formula; space group; functional; bulk modulus B [GPa]
Mn5Co3 intermetallic; Cmmm; r2SCAN; 145
MnCo2NiGa4 intermetallic; R-3m; r2SCAN; 158
Ag3AsSe4; P-43m; r2SCAN; 51
ε-Mg2(PO4)(OH); -; r2SCAN; 113